Calculated properties

[r2SCAN+rVV10] orthorhombic PrTe2Se in Cmcm, No. 63: elastic modulus c44 = 14.7 GPa, elastic modulus c55 = 56.6 GPa, elastic modulus c66 = 14.6 GPa
[r2SCAN+SOC] Ba2ZnSbP in P21/m, holes (remark: The undoped crystal's own electrons and holes change the coefficient by 10 μV/K or more up to 10¹⁸ per cm³ at 600 K and up to 10¹⁹ at 900 K, and the second set's often at heavier doping and lower temperature too. Those values hang on the gap, and on giving electrons and holes the same relaxation time. r2SCAN usually makes a gap too narrow. HSE06 gives these bands a gap of 0.92 eV): peak thermoelectric power factor per relaxation time at room temperature = 4.9 ×10¹⁰ W/(m K² s), peak thermoelectric power factor per relaxation time at 600 K = 13 ×10¹⁰ W/(m K² s), peak thermoelectric power factor per relaxation time at 900 K = 18 ×10¹⁰ W/(m K² s)